DFT results

| crystal | symmetry | system | functional | largest host-atom relaxation distance [Å] |
|---|---|---|---|---|
| NbSi3C4 | Pm, monoclinic | neutral F at an interstitial site, 32-site supercell | r²SCAN | 1.435 |
| HfZr2Cu | P4/mmm, tetragonal | neutral Zr self-interstitial, 32-site supercell | r²SCAN | 2.280 |
| americium(III) chloride (AmCl3) | P63/m, hexagonal | neutral Li at an interstitial site, 24-site supercell | GGA-PBEsol | 0.109 |